rhombohedral SrRuHgH6 (R3m) by AM05 -> single-crystal elastic constant C13 17.49 GPa, single-crystal elastic constant C33 40.22 GPa, single-crystal elastic constant C44 10.87 GPa, Hill-averaged Poisson ratio 0.265, polycrystalline P-wave velocity 3.210 km/s, S-wave velocity of the polycrystalline material 1.816 km/s
trigonal Ti2SiCrC4 (P3m1) by r²SCAN -> single-crystal elastic constant C13 117.3 GPa, single-crystal elastic constant C33 305.4 GPa, single-crystal elastic constant C44 49.57 GPa, maximum spin magnetic moment on a single atom 1.841 μB, Hill-averaged Poisson ratio 0.327, polycrystalline P-wave velocity 8.464 km/s